Simulation summary

| Formula | Space group | Theory | Isochoric heat capacity C_V at T = 50 K [J/(mol K)] | Isochoric heat capacity C_V at T = 100 K [J/(mol K)] | Isochoric heat capacity C_V at T = 200 K [J/(mol K)] | Isochoric heat capacity C_V at T = 298 K [J/(mol K)] | Isochoric heat capacity C_V at T = 600 K [J/(mol K)] | Isochoric heat capacity C_V at T = 1000 K [J/(mol K)] |
|---|---|---|---|---|---|---|---|---|
| KCrP2S7 | C2 | r2SCAN | 66 | 131 | 202 | 234 | 263 | 270 |